Simulation summary

## In2TeSe (P3m1), sheet, 2 layers
SevenNet-0+D3(BJ) (machine-learned potential) results
cleaving energy: 0.36 J/m2

## rhombohedral MoS2, isolated sheet, 3 monolayers
MACE-MPA-0+D3(BJ) (machine-learned potential) results
cleaving energy: 0.63 J/m2

## rhombohedral InGaSeTe (R3m, no. 160), isolated sheet, 3 monolayers
PET-OMAD-S+D3(BJ) (machine-learned potential) results
cleaving energy: 0.50 J/m2

## tetradymite-type Bi2Te2Se (R-3m), sheet, 3 layers
PET-OMat-S+D3(BJ) (machine-learned potential) results
cleaving energy: 0.42 J/m2